At the hybrid DFT (HSE06) level, the $\mathrm{Si_{Ga}}$ defect in chalcopyrite AlGaP$_2$ shows a transition level ε(1+/0) measured from the VBM of 2.24 eV and a transition level ε(1+/0) measured down from the CBM of 0.05 eV.
At the hybrid DFT (HSE06) level, Ta on Sr's site in Sr4Ta2O9 [P63/m] (site 2b at 0 0 0) (remark: further charges may be stable; From another starting structure this defect rearranged the whole cell, so a lower form exists, its energies are upper limits, and its levels may be wrong) shows a transition level ε(1−/3−) measured from the VBM of 5.54 eV and a transition level ε(1−/3−) measured down from the CBM of 0.35 eV.
According to r2SCAN with HSE06 band edges, Sr on Ag's site in La3AgSiSe7 [P63] has a transition level ε(1+/0) measured from the VBM of 2.31 eV and a transition level ε(1+/0) measured down from the CBM of 0.05 eV.
According to DD-RSH-CAM, the $\mathrm{C_{N}}$ defect in Ba$_3$F$_3$N [P2$_1$/m] has a transition level ε(1+/0) measured from the VBM of 1.86 eV, a transition level ε(1+/0) measured down from the CBM of 1.61 eV, a transition level ε(0/1−) measured from the VBM of 2.59 eV and a transition level ε(0/1−) measured down from the CBM of 0.88 eV.
At the hybrid DFT (HSE06) level, the $\mathrm{P_{S}}$ defect in Cu$_4$S$_{16}$Zr$_7$ [R3m] (on the 9b lattice site at 0.17, 0.83, 0.26) shows a transition level ε(1+/0) measured from the VBM of 0.51 eV, a transition level ε(1+/0) measured down from the CBM of 0.58 eV, a transition level ε(0/1−) measured from the VBM of 0.69 eV and a transition level ε(0/1−) measured down from the CBM of 0.40 eV.
At the hybrid DFT (HSE06) level, interstitial H in Ag2Al2TeS3 [C2] shows a transition level ε(1+/1−) measured from the VBM of 1.65 eV and a transition level ε(1+/1−) measured down from the CBM of 0.95 eV.
According to hybrid DFT (HSE06), the $\mathrm{V_{As}}$ defect in Al$_2$As$_4$Sr$_3$ [C2/c] (Wyckoff position 8f (0.16, 0.08, 0.57)) (remark: further charges may be stable) has a transition level ε(3+/2+) measured from the VBM of 0.08 eV, a transition level ε(3+/2+) measured down from the CBM of 1.70 eV, a transition level ε(2+/1+) measured from the VBM of 0.16 eV, a transition level ε(2+/1+) measured down from the CBM of 1.62 eV, a transition level ε(1+/0) measured from the VBM of 1.15 eV and a transition level ε(1+/0) measured down from the CBM of 0.62 eV.
At the DD-RSH-CAM level, O vacancy in Ca(OH)Cl [P63mc] (remark: further charges may be stable) shows a transition level ε(2+/0) measured from the VBM of 3.93 eV, a transition level ε(2+/0) measured down from the CBM of 5.00 eV, a transition level ε(0/1−) measured from the VBM of 8.60 eV and a transition level ε(0/1−) measured down from the CBM of 0.34 eV.
According to r2SCAN with HSE06 band edges, Al vacancy in ZnGaAlO4 [Imma] has a transition level ε(2−/3−) measured from the VBM of 2.81 eV and a transition level ε(2−/3−) measured down from the CBM of 2.29 eV.
According to DD-RSH-CAM, the $\mathrm{C_{O}}$ defect in N$_6$OP$_4$ [Pnnm] has a transition level ε(1+/0) measured from the VBM of 1.14 eV, a transition level ε(1+/0) measured down from the CBM of 6.59 eV, a transition level ε(0/1−) measured from the VBM of 3.99 eV, a transition level ε(0/1−) measured down from the CBM of 3.74 eV, a transition level ε(1−/2−) measured from the VBM of 5.43 eV and a transition level ε(1−/2−) measured down from the CBM of 2.31 eV.
According to hybrid DFT (HSE06), the $\mathrm{As_{O}}$ defect in amorphous O$_{0.6}$La$_{0.2}$Al$_{0.2}$ (mean of the individual site values) (remark: this method failed its lab check; a learned potential made the glass) has a transition level ε(1+/0) measured from the VBM of 3.22 eV, a transition level ε(1+/0) measured down from the CBM of 2.04 eV, a transition level ε(0/1−) measured from the VBM of 2.88 eV, a transition level ε(0/1−) measured down from the CBM of 2.39 eV, a transition level ε(1+/1−) measured from the VBM of 3.05 eV and a transition level ε(1+/1−) measured down from the CBM of 2.21 eV.
At the DFT (r2SCAN) level, the $\mathrm{V_{Si}}$–$\mathrm{V_{O}}$ pair in zircon-type O$_4$SiZr (remark: v_O–v_Si can rearrange into a lower defect) shows a transition level ε(2−/3−) measured from the VBM of 4.84 eV.
According to hybrid DFT (HSE06), Cl on S's site in rock-salt SrS [Fm-3m] has a transition level ε(1+/0) measured from the VBM of 3.39 eV and a transition level ε(1+/0) measured down from the CBM of 0.05 eV.
According to r2SCAN+rVV10 with HSE06 band edges, Pr on Na's site in Na14Mg2Te9 [P-3] (site 6g at 0.02 0.35 0.09) (remark: further charges may be stable; 4f levels left out) has a transition level ε(2+/1+) measured from the VBM of 2.08 eV, a transition level ε(2+/1+) measured down from the CBM of 0.94 eV, a transition level ε(1+/0) measured from the VBM of 2.85 eV and a transition level ε(1+/0) measured down from the CBM of 0.17 eV.
At the r2SCAN+rVV10 with HSE06 band edges level, the $\mathrm{Fe_{Sn}}$ defect in Ag$_2$HgSSnTe$_3$ [Cm] (remark: further charges may be stable) shows a transition level ε(0/1−) measured from the VBM of 0.00 eV and a transition level ε(0/1−) measured down from the CBM of 0.55 eV.
At the hybrid DFT (HSE06) level, the $\mathrm{V_{O}}$ defect in NOS$_2$Y$_3$ [C2/m] (remark: further charges may be stable) shows a transition level ε(2+/1+) measured from the VBM of 2.00 eV, a transition level ε(2+/1+) measured down from the CBM of 1.23 eV, a transition level ε(1+/0) measured from the VBM of 2.75 eV and a transition level ε(1+/0) measured down from the CBM of 0.49 eV.